Calculated properties

Calculations on Co₅AlCu intermetallic [I4mm, No. 107] with HSE06 (remark: doubtful: the run may have ended in a false, metastable or unconverged electronic or spin state; another spin order may be lower) yield a total spin moment of 8.98 μB/formula unit.
Calculations on the cesium copper cadmium sulfide CsCuCdS₂ [I4̄m2, No. 119] with HSE06 yield a magnetic moment per formula unit of 0.00 μB.
Calculations on V₂Sn intermetallic [I4/mmm, No. 139] with r2SCAN yield a total magnetic moment per formula unit of 0.00 Bohr magnetons.
With PBEsol, we obtain for the lanthanum iron manganese silicide LaFeMnSi₂ [I4̄m2, No. 119] (remark: other calculations of this phase find no net moment) a magnetic moment of 2.54 μB/formula unit.
Calculations on Cd2CrO4 [I4/mmm] with revPBE+U (remark: another spin order may be lower) yield a total spin moment per formula unit of 2.00 μB.
With r2SCAN, we obtain for YLu2Fe3O9 [Cmc21] a total magnetic moment per formula unit of 0.00 μB.
With r2SCAN, we obtain for CdAg₂GeO₄ [Pc, No. 7] a net moment per formula unit of 0.00 μB.
With optB86b-vdW, we obtain for the calcium tin chloride CaSn₂Cl₆ [P3, No. 143] a net moment of 0.00 μB/formula unit.